DFT results

PBEsol+DMFT run on Ti3Co2Au3 intermetallic [P-62m] finished: γel = 20.136 mJ/(mol K²)